At the r²SCAN+rVV10 level, tetragonal AlInAgSe4 (space group I-4) shows a μ0M of 0.034 T and an electron spin polarisation at εF of -22 %. According to r²SCAN with HSE06 band edges, C on N's site in YAl7N8 (space group Cm) (site 2a at 0.7 0 0.01, in the growth that favours it most) (remark: further charges may be stable) has a formation energy with the Fermi level at midgap of 0.76 eV. At the r2SCAN level, monoclinic SnAg2Sb (space group C2/m) shows an Ag 4d contribution to N(EF) in states per eV per Ag atom of 0.049, a Sn 5s contribution to N(EF) in states per eV per Sn atom of 0.072, a Sn 5p contribution to N(EF) in states per eV per Sn atom of 0.42, a Sb 5s contribution to N(EF) in states per eV per Sb atom of 0.041 and a Sb 5p contribution to N(EF) in states per eV per Sb atom of 0.42. According to r²SCAN shifted to the HSE06 gap + SOC, rhombohedral AgTlB2Br8 (space group R-3) has an E_onset (direct absorption, α = 1/μm) of 4.58 eV, a theoretical absorption onset relative to the band gap of 0.18 eV, an E_onset (direct absorption, α = 10/μm) of 4.79 eV, an α_dir(589 nm) of 0.00 per μm and a limiting efficiency of a 0.5-micrometre-thick solar cell based on the direct absorption spectrum of 0.0 %.